First-principles data

At the r2SCAN level, the (001) surface of B (Pnnm) (ending in B over B and 3 B, from the bulk band edges) shows a VBM depth below vacuum of 4.9 eV. According to r2SCAN, the diamond(110)/SrVO3 interface has a specific interfacial energy of 3.37 J/m^2. According to r2SCAN, monoclinic GaRuO4 (#14) has a compression modulus of 225 GPa. At the LDA (VWN) level, tetragonal Pb4CdS3Se2 (#107) (+2.25% equibiaxial strain in (110)) shows a calculated direct band gap of 0.660 eV. At the r²SCAN+rVV10 level, cubic BaSr3Te4 (#221) shows a 1D u_rms(Ba) at 0 K of 0.039 Å, a 1D u_rms(Sr) at 0 K of 0.047 Å and a 1D u_rms(Te) at 0 K of 0.042 Å. According to r²SCAN+U+rVV10, trigonal FeIrBr6 (#163) (300 K) has a median velocity of phonons carrying heat along the worst-conducting direction of 1.0 km s⁻¹ and a median heat-carrier lifetime in the least thermally conductive direction of 27 ps. At the r²SCAN with HSE06 band edges level, interstitial O in Ga(IO3)3 (P63) shows a no. of unpaired electrons for defect charge +2 of 2, a no. of unpaired electrons for defect charge +1 of 1, a no. of unpaired electrons for defect charge 0 of 0.00 and a no. of unpaired electrons for defect charge -2 of 0.00. At the r2SCAN level, a self-trapped hole in SrGa2Ge2O8 (P21/c) shows a polaron stabilization energy of 0.90 eV, a level energy relative to the VBM (E − E_VBM) of 2.20 eV and a distortion energy E_dist of 1.30 eV. According to r2SCAN, β-CaB4O7 (300 K) has a lattice contribution to the thermal conductivity of 8.9 W/(m K), a lattice thermal conductivity without isotope scattering of 9.2 W/(m K), a lattice thermal conductivity at a grain size of 100 nm of 6.7 W/(m K), a phonon thermal diffusivity of 3.4 mm²/s, an isochoric heat capacity per unit volume of 2.59 MJ/(m³ K) and a heat-capacity-weighted anharmonic linewidth (% of frequency) of 1.0. According to r²SCAN+SOC, tetragonal MgIn2GeN4 (#121) (remark: The undoped crystal's own electrons and holes change the coefficient by 10 μV/K or more up to 10¹⁸ per cm³ at 900 K, and the second set's often at heavier doping and lower temperature too. Those values hang on the gap, and on giving electrons and holes the same relaxation time. r2SCAN usually makes a gap too narrow. HSE06 gives these bands a gap of 1.94 eV) has an intrinsic a-axis conductivity normalised by the relaxation time τ at 900 K of 0.0046 ×10¹⁸ per Ω m s and an intrinsic σ/τ along c at 900 K of 0.0041 ×10¹⁸ per Ω m s. According to HSE06, Y2Sc4Sn3O2 (I4/mmm) has an electronic density of states near the Fermi level (within about 0.4 eV) of 0.432 states/eV per atom. According to PET-OMat-S (machine-learned potential), rhombohedral HgCd3ZnTe5 (#160) has a lowest zone-center optical phonon frequency (negative if imaginary) of 19.47 1/cm, a directionally averaged lattice thermal conductivity κ_L at 300 K of 1.675 W/(m K), a κ_L perpendicular to c at 300 K of 1.863 W/(m K) and a κ_l,avg (300 K, no isotope scattering) of 1.689 W/(m K). According to r²SCAN+rVV10, RaYbAgSe3 (Cmcm) has a V_zz at the Ag nucleus of -2.62 ×10²¹ V/m², a silver electric field gradient (EFG) asymmetry parameter of 0.32, a V_zz at the Ra nucleus of 5.01 ×10²¹ V/m² and a radium electric field gradient (EFG) asymmetry parameter of 0.29. According to r²SCAN+SOC, holes in BeAs2 (P21/c) (remark: The undoped crystal's own electrons and holes change the coefficient by 10 μV/K or more up to 10¹⁸ per cm³ at 900 K, and the second set's often at heavier doping and lower temperature too. Those values hang on the gap, and on giving electrons and holes the same relaxation time. r2SCAN usually makes a gap too narrow. HSE06 gives these bands a gap of 1.40 eV) has a highest power factor normalised by the relaxation time at 300 K of 10 ×10¹⁰ W/(m K² s), a highest power factor normalised by the relaxation time at 600 K of 21 ×10¹⁰ W/(m K² s) and a highest power factor normalised by the relaxation time at 900 K of 33 ×10¹⁰ W/(m K² s). According to r²SCAN+rVV10, the rhombohedral Li5Zr3Se8 (01-12) surface (#166) has a surface formation energy of 0.6 J/m^2. At the r2SCAN level, tetragonal CaCuZnGe2 (#119) shows a ΔH_f of -0.4 eV atom⁻¹. At the derived from G₀W₀@HSE06 level, tetragonal BeGeAs2 (#122) shows a G0W0 correction to the HSE06 band gap of 0.36 eV. At the HSE06 level, orthorhombic Ni3S (#63) (remark: doubtful: it relaxed to a cell whose proportions differ from the given one's by over 8%; without LO-TO splitting) shows a top zone-centre optical mode of 432 1/cm. According to r²SCAN+SOC, triclinic Ag2ZrSe3 (#1) has a magnitude of the valence-band spin splitting of 20 meV and a conduction-electron spin splitting of 5 meV. At the r²SCAN+rVV10 level, monoclinic C14H12F2MgO6 (#14) shows an electron effective mass m* of 8.20 m₀. According to r2SCAN, rhombohedral Li4Sm3YSe8 (#166) has a conduction-band density-of-states effective mass of 0.80 m₀, a conduction band effective density of states N_c at 300 K of 1.8e+19 cm^-3, a CB1–CB2 separation of 0.02 eV, a hole effective mass m_h* of 0.76 m₀, a m_dh* of 1.8 m₀ and an effective density of states for holes at T = 300 K of 6e+19 cm^-3. At the MACE-MPA-0 (machine-learned potential) level, Cd4SeTe3 (R3m) shows a ΔH_f of -0.5 eV atom⁻¹. According to r²SCAN+U, monoclinic Co4InO8 (#12) has a pressure coefficient of the band gap dE_g/dP of -13.7 meV/GPa, a calculated ∂E_g/∂(ln V) of 1.83 eV, a relative change in magnetic moment per unit volumetric strain, (dM/M)/(dV/V) of 1.89 and a bulk modulus of 134 GPa. At the MEAM (force field) level, rhombohedral MnFeNi2 (#160) shows an elastic stiffness c44 of 47.86 GPa, an isotropic Poisson ratio (VRH) of 0.337, a longitudinal sound speed in the polycrystalline material of 5.516 km s⁻¹, an aggregate shear-wave velocity V_S of 2.735 km s⁻¹ and a θ_D^el of 404.3 K.